Boltzmann equation in r²SCAN+U, with Cr's mass set to 103 run on GaCrTeO6 in P42nm, temperature: 300, mass of: Cr, mass: 103.0 finished: mean phonon Γ/ω at 300 K (r2SCAN+U BTE, atomic mass of one species altered) = 0.79 %, κ_C/(κ_P + κ_C) at T = 300 K (phonon BTE, r2SCAN+U, mass substitution on one element) = 1.24 %, ratio of four-phonon to total scattering for heat-transporting modes at T = 300 K in an r2SCAN+U BTE calculation with the mass of one atomic species altered = 3.1 %, Λ_50 at 300 K (phonon BTE, r2SCAN+U, mass of one element changed) = 81.8 nm
Boltzmann equation in r²SCAN+U, with Mg's mass set to 58.7 run on MgNiO2 in R-3m, temperature: 300, mass of: Mg, mass: 58.7 finished: mean phonon Γ/ω at 300 K (r2SCAN+U BTE, atomic mass of one species altered) = 1.70 %, κ_C/(κ_P + κ_C) at T = 300 K (phonon BTE, r2SCAN+U, mass substitution on one element) = 1.00 %, ratio of four-phonon to total scattering for heat-transporting modes at T = 300 K in an r2SCAN+U BTE calculation with the mass of one atomic species altered = 5.0 %, Λ_50 at 300 K (phonon BTE, r2SCAN+U, mass of one element changed) = 76.5 nm